Simulation summary

| crystal | symmetry | case | functional | remark | surface electron affinity [eV] |
|---|---|---|---|---|---|
| (-113) Ba2ZnB6O12 surface | P-1, #2 | top layer O, then O and O, from the bulk band edges | hybrid DFT (HSE06) | - | 1.51 |
| InSb3STe5 | Cm, #8 | nanosheet, 3-layer-thick film | r2SCAN+D4 | doubtful | 4.87 |
| (0001) Mg3Nb6O11 surface | P-3m1, #164 | top layer Mg, then Mg and 3 O, from the bulk band edges | DFT (r2SCAN) | - | 3.09 |
| (10-1) C13H11CdCl2NO5 surface | P21, #4 | top layer H, then H (out of HCl), CN, H (out of C2H), C2H2 (out of C2H3), 3 C, H, H (out of C2H3), 2 C (out of C2H), Cl (out of HCl) and Cl, from the bulk band edges | r2SCAN+rVV10 | - | 1.58 |
| Ho3CuSiS7 | P63 | (10-10) surface, ending in S over S and Ho, from the bulk band edges | DFT (r2SCAN) | 4f levels left out | 3.76 |
| (101) NaTlO2 surface | I41/amd, #141 | 8.5 Å thick layer | DFT (r2SCAN) | - | 3.49 |
| (001) Bi3AsTe3 surface | P21/m, #11 | top layer BiAsTe, then Bi, from the bulk band edges | r2SCAN+rVV10 | - | 4.54 |
| (11-20) ordered Mg0.25Zn0.75Te surface | P3m1, #156 | 4.3 Å thick layer | DFT (LDA) | - | 2.96 |